DFT (PBEsol) run on AgVO3 (space group R-3, rhombohedral) finished: unit cell volume (hexagonal axes) = 347.4 Å³, number of atoms in the cell = 30
r2SCAN+U+rVV10 run on MnI2·2H2O (space group C2/m, monoclinic) finished: unit cell volume = 313.0 Å³, number of formula units Z = 2
r2SCAN meta-GGA run on CsRbH2 (space group P4/mmm, tetragonal) finished: unit cell volume = 101.5 Å³, number of formula units Z = 1
DFT-LDA run on CaCo2S4 (space group Fd-3m, cubic) finished: unit cell volume (Z = 8) = 968.3 Å³
PET-MAD-S 1.6 (machine-learned potential) run on Al2B2PAs3 (space group P1, triclinic) finished: unit-cell volume = 140.5 Å³, number of atoms in the cell = 8, volume per atom = 17.57 Å³
PBE+D3(BJ) run on Nb2O5 (space group P21/m) finished: unit cell volume (14 atoms) = 179.3 Å³, volume per atom = 12.81 Å³
r2SCAN meta-GGA run on Rh6GaAl5 (space group Cmmm, orthorhombic) finished: unit cell volume = 318.0 Å³, number of formula units Z = 2, volume per atom = 13.25 Å³
DFT (PBEsol) run on CuAgCl2 (space group P-4m2) finished: cell volume V = 86.28 Å³, number of atoms in the cell = 4
r2SCAN+rVV10 run on Cs2US4 (space group I4/mmm) finished: unit cell volume (Z = 2) = 462.0 Å³
DFT (PBEsol) run on W4IrPt3 (space group Fmm2, orthorhombic) finished: volume of the unit cell = 477.7 Å³, number of atoms in the cell = 32
PET-OMat-S (machine-learned potential) run on YInGaSb3 (space group C2/m, monoclinic) finished: cell volume (24 atoms) = 658.0 Å³
r2SCAN+rVV10 run on C5H8ClN3 (space group C2/m, monoclinic) finished: unit cell volume = 638.5 Å³, number of atoms in the cell = 68, volume per atom = 9.390 Å³
r2SCAN+U run on olivine-type LiMnAsO4 finished: unit cell volume = 325.4 Å³, number of formula units Z = 4, volume per atom = 11.62 Å³
PET-OMat-S (machine-learned potential) run on FeCo2Rh (space group I4/mmm) finished: unit cell volume (8 atoms) = 96.50 Å³, volume per atom = 12.06 Å³
r2SCAN meta-GGA run on Cs2O2 (space group Cmce) finished: volume of the conventional unit cell = 420.0 Å³, number of formula units Z = 4
r2SCAN+rVV10 run on Rb2CuPS4 (space group Fddd, orthorhombic) finished: volume of the unit cell (64 atoms) = 1681 Å³
SOGGA11 run on Pd3In2Sn3 (space group R-3m, rhombohedral) finished: unit cell volume (hexagonal axes) = 518.2 Å³, number of formula units Z = 3
DFT (PBEsol) run on tetragonal NaNbO3 (space group P4/mbm, tetragonal) finished: volume of the conventional unit cell (Z = 2) = 118.9 Å³
r2SCAN+U+rVV10 run on Fr2NiCl4 (space group I4/mmm, tetragonal) finished: cell volume V = 424.6 Å³, number of formula units Z = 2
r2SCAN+rVV10 run on In4SbAsP2 (space group C2, monoclinic) finished: unit cell volume = 901.8 Å³, number of atoms in the cell = 32
r2SCAN+rVV10 run on Ti3V3Ir2 (space group R32, rhombohedral) finished: unit cell volume (hexagonal axes, 24 atoms) = 343.6 Å³
r2SCAN+rVV10 run on RbMgAsCl6 (space group P312, trigonal) finished: unit cell volume = 261.5 Å³, number of formula units Z = 1
DFT (PBEsol) run on EuVO2S (space group P4/mmm) finished: volume of the conventional unit cell (5 atoms) = 68.95 Å³
r2SCAN meta-GGA run on Cr2Ni3Pt4 (space group C2/m) finished: volume of the conventional unit cell (Z = 2) = 239.6 Å³
BEEF-vdW run on HfNb2Ni6Ga3 (space group Immm) finished: unit cell volume = 329.5 Å³, number of formula units Z = 2
PET-OMAD-S (machine-learned potential) run on theta-Al2O3 (space group C2/m, monoclinic) finished: unit cell volume (20 atoms) = 188.7 Å³
r2SCAN meta-GGA run on Ge2S3Se (space group P1) finished: unit-cell volume = 151.6 Å³, number of formula units Z = 1
PET-OMat-S (machine-learned potential) run on D03 Cu3Al finished: unit cell volume (16 atoms) = 198.2 Å³
r2SCAN meta-GGA run on LaRhPtSb2 (space group P4/nmm, tetragonal) finished: cell volume V = 224.9 Å³, number of atoms in the cell = 10
HSE06 hybrid DFT run on TlAlF4 (space group C2/c) finished: volume of the unit cell = 341.0 Å³, number of formula units Z = 4
r2SCAN meta-GGA run on Ir2TaSi (space group Pnma, orthorhombic) finished: cell volume V (16 atoms) = 236.2 Å³, volume per atom = 14.76 Å³
r2SCAN meta-GGA run on YLu3O8 (space group Cm, monoclinic) finished: unit cell volume (Z = 2) = 295.2 Å³